DFT results

(NH₄)₂B₄O₇·H₂O (C2), window: 50 400 by r2SCAN+rVV10 (remark: with a line 90% as strong at 216 cm⁻¹) => wavenumber of the most intense infrared band in the 50–400 cm⁻¹ region 209 1/cm